Crystal & Symmetry & Functional & Cell volume [Å³] & Number of atoms in the cell \\
\hline
MoO$_8$P$_2$ & P2$_1$/c & r2SCAN meta-GGA & 639.3 & 44 \\